{"compound": "trigonal AsIn3P2", "space_group": "P3m1", "method": "PET-OMat-S (machine-learned potential)", "unit cell volume [Å³]": 164.9, "number of formula units Z": 1}
{"compound": "CdP4", "space_group": "P21/c", "method": "revPBE", "cell volume [Å³]": 216.7, "number of formula units Z": 2}
{"compound": "orthorhombic ClGaTe", "space_group": "Pnnm", "method": "r2SCAN+rVV10", "unit cell volume (12 atoms) [Å³]": 344.0}
{"compound": "monoclinic MgO2Zn", "space_group": "C2/m", "method": "DFT-LDA", "unit-cell volume [Å³]": 221.3, "number of formula units Z": 6, "volume per atom [Å³]": 9.222}